First-principles data

r2SCAN meta-GGA run on FeIr (space group C2/m) finished: formation energy = -0.12 eV per atom
r2SCAN+U run on Li2NiSnO4 (space group P2/m) finished: shear modulus = 66 GPa, Young's modulus = 167 GPa
r2SCAN meta-GGA run on PtSiS (space group Pca21) finished: hole mass (harmonic mean over directions) = 0.405 m_e, shear modulus (Hill average) = 90.85 GPa, Young's modulus (Hill average) = 228.3 GPa, Poisson's ratio (Hill average) = 0.256, longitudinal speed of sound in a polycrystal = 5.662 km/s
r2SCAN meta-GGA run on Pt2CdZn (space group P4/mmm) finished: electrons per atom (filled shells, Pt 5d) = 9.3, band centre from the Fermi level (filled shells, Pt 5d) = -3.08 eV, electrons per atom (filled shells, Cd 4d) = 10, band centre from the Fermi level (filled shells, Cd 4d) = -9.14 eV, electrons per atom (filled shells, Zn 3d) = 10, band centre from the Fermi level (filled shells, Zn 3d) = -7.27 eV
r2SCAN meta-GGA run on La2O3-type U2N3 finished: magnetic moment = 0.60 μB per atom
r2SCAN+U run on CaNiScO4 (space group Pc) finished: volume = 11.4 Å³ per atom
HSE06 hybrid DFT run on hexagonal GaN, B_Ga-Vac_N complex (remark: shallow levels aren't counted) finished: highest stable charge = 3 e, lowest stable charge = 1 e
r2SCAN + spin-orbit coupling run on TeO2 (space group P-1) finished: valence spin splitting = 0.00 meV, valence spin splitting coefficient α = 0.00 eV Å, conduction spin splitting = 0.00 meV, conduction spin splitting coefficient α = 0.00 eV Å
r2SCAN+rVV10 run on C14H10N4O3 (space group P-1) finished: electron effective mass = 9.00 electron masses
HSE06+D3(BJ) run on In3GaSe2S2 (space group R3m) finished: lowest optical phonon at the zone centre (negative if imaginary) = 23.57 cm⁻¹
r2SCAN meta-GGA run on CaFeAgP (space group P4/nmm) (remark: With all its spins parallel, the crystal lies 80 meV per spin above this order in r2SCAN, which is far less than in the model. So its spins don't follow the model, and none of these values can be relied on) finished: mean spins with what they induce (Fe) = 2.46 μB
r2SCAN+rVV10 run on C26H16N2S2 (space group P-1) finished: field gradient Vzz (N) = -9.42 ×10²¹ V/m², field gradient's asymmetry (N) = 0.29, quadrupole coupling size (N) = 4.66 MHz, highest NQR line (N) = 3.82 MHz, field gradient Vzz (S) = 17.0 ×10²¹ V/m², field gradient's asymmetry (S) = 0.70
r2SCAN meta-GGA run on MnRuBe4 (space group F-43m) finished: unscreened plasma energy of free electrons = 3.84 eV, lowest plasmon = 21.28 eV, sunlight absorbed by an opaque piece = 45 %, daylight through a 10 nm film = 14 %, mean interband ε2 from 800 to 2500 nm = 30
r2SCAN with HSE06 band edges run on K2TiO3 (space group Cmcm), point defect Ba_K (remark: further charges may be stable) finished: emission width at 300 K (hole capture at charge 0) = 0.66 eV
r2SCAN meta-GGA run on Nb4N5 (space group I4/m), (101) facet, terminated by N over Nb finished: tensile surface stress averaged over directions = -1.1 N/m
r2SCAN+U run on CrVO4-type TiPO4 (space group Cmcm) finished: isochoric specific heat at 298 K = 0.670 J/(g K)
TASK run on LiYF4 (space group P4/mmm) finished: hole mass (harmonic mean over directions) = 2.431 m_e
r2SCAN with HSE06 band edges run on zinc-blende BeSe (space group F-43m), As on Se's site, in the growth that favours it most (remark: further charges may be stable) finished: formation energy with Fermi level in mid gap = 0.49 eV
r2SCAN+rVV10 run on D022 VNi3 (space group I4/mmm), +1.5% equibiaxial strain in (001), other strain components zero finished: calculated band gap = 0.00 eV
PET-OMat-S (machine-learned potential) run on Nb4ZnGeC2 (space group P-6m2) finished: lowest optical phonon at the zone centre (negative if imaginary) = 78.02 cm⁻¹
r2SCAN meta-GGA run on Sr2MnHfS5 (space group Cmc21), at 600 K finished: median speed (heat carriers along the best direction) = 1.5 km/s, median lifetime (heat carriers along the best direction) = 2.1 ps
r2SCAN meta-GGA run on Ba2OF2 (space group Ibam) finished: elastic constant (C11) = 70.8 GPa, elastic constant (C12) = 32.6 GPa, elastic constant (C13) = 39.8 GPa, elastic constant (C22) = 30.9 GPa, elastic constant (C23) = 22.8 GPa, elastic constant (C33) = 101 GPa
GGA-PBEsol run on C15 HfCo2 (space group Fd-3m) finished: magnetic moment = 0.16 μB per atom
r2SCAN+rVV10 run on film of Mg(0001) on RbTbSe2(0001) finished: shortest distance across = 3.92 Å, interface dipole = 2.01 eV
r2SCAN meta-GGA run on V7Pd (space group I4/mmm) finished: shear modulus = 66.3 GPa, Young's modulus = 179 GPa, Poisson ratio = 0.35, density = 7.20 g/cm³, hydrostatic bulk modulus = 203 GPa, universal anisotropy index = 0.41
HSE06 with spin-orbit coupling, on the junction's k-mesh run on wurtzite-derived Zn2SbN3 finished: calculated band gap of the junction's crystal, with spin-orbit coupling = 1.52 eV
r2SCAN+DMFT at 600 K with U = 5.2 eV, J = 0.65 eV and a fixed double counting run on LaCoGe (space group P-62m), u: 5.2, j: 0.65, double counting: fixed, bands: r2scan, kelvin: 600 (remark: with mostly assumed scattering) finished: paramagnet's electronic thermal conductivity at 600 K by DMFT = 9.8 W/(m K)
r2SCAN meta-GGA run on ordered Mg0.5Zn0.5O (space group P3m1) finished: largest longitudinal e = 2.16 C/m², largest longitudinal d = 37.2 pC/N, largest shear d = 70.8 pC/N, size of hydrostatic d = 5.8 pC/N, largest longitudinal g = 187 mV m/N, largest thickness coupling k2 = 21.8 %
HSE06 hybrid DFT run on monoclinic HfO2 (space group P2_1/c), H_i-N_i complex (remark: H_i–N_i can rearrange into a lower defect; N_i can rearrange into a lower defect) finished: binding energy (positive if they attract) (Fermi level at the host's own trapped hole's level) = -0.34 eV, binding energy (positive if they attract) (Fermi level at mid-gap) = 1.00 eV, binding energy (positive if they attract) (between neutral defects) = 3.87 eV
r2SCAN+U run on calcite-type NiCO3 finished: electron effective mass = 5.50 electron masses
r2SCAN meta-GGA run on ScPdPtAg (space group Pmmm) finished: elastic constant (C11) = 233 GPa, elastic constant (C12) = 142 GPa, elastic constant (C13) = 115 GPa, elastic constant (C22) = 229 GPa, elastic constant (C23) = 113 GPa, elastic constant (C33) = 217 GPa
r2SCAN+rVV10 run on C4H7ON (space group P-1) finished: vibrational free energy (50 K) = 236 meV/atom, vibrational free energy (100 K) = 234 meV/atom, vibrational free energy (200 K) = 230 meV/atom, vibrational free energy (298 K) = 222 meV/atom, vibrational free energy (600 K) = 182 meV/atom, vibrational free energy (1000 K) = 96 meV/atom